Computed values

Q: What does r2SCAN+U give for SrNi2O4 (P2_1/m, no. 11)?
A: The net spin moment is 0.3 μB/atom.

Q: What does r2SCAN with HSE06 band edges give for carbon substituting for nitrogen (C_N) in GaAlN2 (P3m1, no. 156) (on the 1b lattice site, (x, y, z) = (1/3, 2/3, 0.87))?
A: The acceptor level (0/1-) above E_v is 1.42 eV and the acceptor level (0/1-) below E_c is 2.79 eV.

Q: What does r2SCAN meta-GGA give for Ga3N2As (P3m1, no. 156) (-2% (10-10) biaxial strain)?
A: The lowest ω_opt(Γ) (< 0 if imaginary) is 41.78 1/cm.

Task: estimate the DFT (PBEsol) result for the Li2MgTiO4(100) surface (I-4m2, no. 119) (8.1 Å slab).
Answer: surface energy σ 0.7 J/m^2

Q: What does r2SCAN meta-GGA give for CaAg6F8 (R-3, no. 148)?
A: The Fröhlich polaron constant α of conduction electrons is 3.58, the stabilisation energy of the electron polaron is 106 meV, the electron effective mass including polaronic renormalisation is 1.2 m_e, the hole Fröhlich coupling constant is 21.4 and the average LO phonon energy is 28 meV.

Q: What does r2SCAN meta-GGA give for Y2NpO6 (P4_2/mnm, no. 136)?
A: The conduction-band density-of-states effective mass is 3.2 m_e, the effective conduction band density of states (300 K) is 1.5e+20 per cm³, the separation between the lowest conduction band and the next one of the same spin is 0.03 eV, the energy offset to the CBM of the other spin channel is 0.09 eV, the valence-band density-of-states effective mass is 27 m_e and the effective density of states in the valence band at 300 K is 3.6e+21 per cm³.

Q: What does r2SCAN meta-GGA give for Ni2SeS (Cmm2, no. 35)?
A: The Ni-3d N(E_F) per eV per Ni atom is 1.21, the Se-4p N(E_F) per eV per Se atom is 0.78 and the S-3p N(E_F) per eV per S atom is 0.66.

Task: estimate the r2SCAN+rVV10 result for Fr2LiInSb2 (Ibam, no. 72).
Answer: indium electric field gradient (V_zz) 2.08 ×10²¹ V/m², η of the EFG at In 0.41, magnitude of the In quadrupole coupling constant 38.8 MHz, highest pure quadrupole resonance frequency of indium 6.37 MHz, antimony electric field gradient (V_zz) -20.9 ×10²¹ V/m² and η of the EFG at Sb 0.04